First-principles data

compound & symmetry & functional & result \\
\hline
KLi$_3$Cu$_4$F$_{12}$ & C2/m, monoclinic & r2SCAN+U & ⟨V$_{Bader}$⟩(K) 15.5 Å^3; ⟨V$_{Bader}$⟩(Li) 3.4 Å^3; ⟨V$_{Bader}$⟩(Cu) 8.8 Å^3; ⟨V$_{Bader}$⟩(F) 13.2 Å^3 \\
FrLaMnTe$_3$ & Cmcm, orthorhombic & r2SCAN+rVV10 & ⟨V$_{Bader}$⟩(Fr) 45.1 Å^3; ⟨V$_{Bader}$⟩(La) 23.3 Å^3; ⟨V$_{Bader}$⟩(Mn) 16.8 Å^3; ⟨V$_{Bader}$⟩(Te) 51.0 Å^3 \\
Zr2CuGa2 & C2/m & r2SCAN meta-GGA & ⟨V$_{Bader}$⟩(Zr) 16.1 Å^3; ⟨V$_{Bader}$⟩(Cu) 16.1 Å^3; ⟨V$_{Bader}$⟩(Ga) 19.6 Å^3 \\
HfZrZn$_6$ & P$\bar{6}$m2, hexagonal & r2SCAN meta-GGA & ⟨V$_{Bader}$⟩(Hf) 15.1 Å^3; ⟨V$_{Bader}$⟩(Zr) 15.0 Å^3; ⟨V$_{Bader}$⟩(Zn) 16.1 Å^3 \\